First-principles data

EuAgCuGe2 (space group F222) by MACE-MPA-0 (machine-learned potential) -> unit cell volume (Z = 4) 398.5 Å³
K2LiMnF6 (space group Fm-3m) by PBEsol -> volume of the conventional unit cell (40 atoms) 505.9 Å³